DFT results

HfSiC2 in Pmc21 by PET-MAD-S 1.6 (machine-learned potential) → volume of the conventional unit cell 101.7 Å³, number of formula units Z 2
tetragonal Zr₂TiAg in P4₂/mmc by PET-MAD-S 1.6 (machine-learned potential) → volume of the conventional unit cell 157.8 Å³, number of atoms in the cell 8, volume per atom 19.72 Å³
monoclinic LuZrPt₄ in C2/m by GGA-PBE → volume of the conventional unit cell 219.9 Å³, number of atoms in the cell 12, volume per atom 18.33 Å³
BiAl(BO3)2 in C2 by HSE → volume of the conventional unit cell 288.4 Å³, number of atoms in the cell 20
tetragonal YSb₂O₄Cl in P4/mmm by GGA-PBEsol → volume of the conventional unit cell 121.4 Å³, number of formula units Z 1
orthorhombic Cs₂AgAs₂O₇ in Imm2 by r²SCAN → volume of the conventional unit cell (24 atoms) 619.9 Å³
triclinic NaV₄Mn₃O₁₂ in P1̄ by PBE+U → volume of the conventional unit cell (20 atoms) 210.0 Å³
Y6FeGa2 in P-62m by r²SCAN → volume of the conventional unit cell (Z = 1) 233.4 Å³
trigonal Pd₂PtIn₃ in P3̄m1 by HSE → volume of the conventional unit cell (6 atoms) 105.2 Å³
orthorhombic RbAuO₂ in Cmcm by GGA-PBEsol → volume of the conventional unit cell 346.7 Å³, number of formula units Z 4
tetragonal NbMn₃Ni₁₂ in P4/mmm by r²SCAN → volume of the conventional unit cell 182.7 Å³, number of formula units Z 1
Pb5S4Se in R3m by MACE-MPA-0 (machine-learned potential) → volume of the conventional unit cell (hexagonal axes) 919.8 Å³, number of formula units Z 3
rhombohedral EuOH in R3̄m by MACE-MPA-0 (machine-learned potential) → volume of the conventional unit cell (hexagonal axes, Z = 6) 253.9 Å³
hexagonal AlNbCN in P6̄m2 by GGA-PBEsol → volume of the conventional unit cell (8 atoms) 78.88 Å³
rhombohedral ZrNi₄Al₈ in R3̄m by r²SCAN → volume of the conventional unit cell (hexagonal axes, 39 atoms) 604.1 Å³
orthorhombic Li₂MgCl₄ in Imma by r²SCAN → volume of the conventional unit cell (Z = 4) 564.8 Å³